Task: estimate the r²SCAN+U+rVV10 result for inverse spinel FeGa2O4 (Imma).
Answer: bulk modulus B0 206 GPa